Calculated properties

Within r²SCAN, Ga4Cd intermetallic [C2/m, #12] (remark: doubtful: it relaxed to a cell whose proportions differ from the given one's by over 8%) is found to have a volume of the unit cell (Z = 2) of 203.0 Å³.